Computed values

Formula	Space group	Theory	Result
trigonal Ti3N2	P-3m1	DFT (r2SCAN)	energy above the convex hull 86 meV per atom; cohesive energy 6.32 eV per atom; D(E_F) 0.67 per eV per atom; bare Sommerfeld coefficient 7.85 mJ/(mol K²); density 5.06 g/cm^3
monoclinic V4Ru3Pt2	C2/m	DFT (r2SCAN)	energy above the convex hull 137 meV per atom; cohesive energy 5.77 eV per atom; D(E_F) 0.74 per eV per atom; bare Sommerfeld coefficient 15.75 mJ/(mol K²); density 11.95 g/cm^3; ΔH_f (incl. SOC) -0.331 eV per atom